Calculated properties

When YRu2Si2 (I4/mmm, no. 139) is calculated with r2SCAN, the unit-cell volume is 165.5 Å³ and the number of atoms in the cell is 10. We ran HSE06 on MgCo2Sn (P4/mmm) and found that its unit cell volume (Z = 1) is 54.56 Å³ and its volume per atom is 13.64 Å³. We ran optPBE-vdW on K2CaZrSe4 (P2/m, no. 10) and found that its conventional cell volume (8 atoms) is 227.8 Å³. We ran r2SCANh on Zn26SnS27 (F-43m, no. 216) and found that its volume of the conventional unit cell is 4324 Å³, its number of atoms in the cell is 216 and its volume per atom is 20.02 Å³.